Q: What does DFT-PBEsol give for ordered Si0.5Ge0.5 (Pmma)?
A: The unit-cell volume (4 atoms) is 85.77 Å³.